Simulation summary

Crystal; Space group; Case; Functional; E_CBM − E_VBM of the bands used (HSE06+SOC) [eV]
InGaTe5; I-4; temperature: 600, bands: hse06, carriers: electrons, doping: 19; r²SCAN's bands fitted to HSE06's (with spin-orbit coupling); 1.45
orthorhombic Ca₂Pb; Pnma; temperature: 600, bands: hse06, carriers: electrons, doping: 19; r²SCAN's bands fitted to HSE06's (with spin-orbit coupling); 0.22